First-principles data

[r²SCAN] BaSrIn4O8 (P-31m): unit cell volume (14 atoms) = 246.2 Å³, volume per atom = 17.58 Å³
[DFT-LDA] In2Ga2STe3 (P3m1): unit cell volume = 235.1 Å³, number of atoms in the cell = 8
[DFT-LDA] Al4MgZnO8 (F-43m): unit cell volume (56 atoms) = 511.7 Å³, volume per atom = 9.137 Å³
[HSE] Ga3Al2P2Sb3 (R3m): unit cell volume (hexagonal axes, 30 atoms) = 760.8 Å³
[PBE0] BaPb2F6 (Immm, #71): unit cell volume = 329.4 Å³, number of atoms in the cell = 18
[r²SCAN+rVV10] LiZn3InS5 (I-4, #82): unit cell volume = 1638 Å³, number of formula units Z = 8
[HSE06+D3] CaTeO3 (Pmmn): unit cell volume (Z = 2) = 146.5 Å³
[optPBE-vdW] TaV4Pd (Cmmm, #65): unit cell volume (Z = 2) = 175.7 Å³, volume per atom = 14.64 Å³
[PBE+D3(BJ)] MoPBr (P63mc, #186): unit cell volume (Z = 2) = 109.6 Å³
[r²SCAN] YLu3Sc4In2N10 (C2, #5): unit cell volume = 506.0 Å³, number of formula units Z = 2, volume per atom = 12.65 Å³
[DFT-LDA] InAlO3 (Pm-3m, #221): unit cell volume = 48.24 Å³, number of atoms in the cell = 5, volume per atom = 9.649 Å³
[r²SCAN] vacancy-ordered double perovskite Cs2TeCl6 (Fm-3m): unit cell volume = 1182 Å³, number of atoms in the cell = 36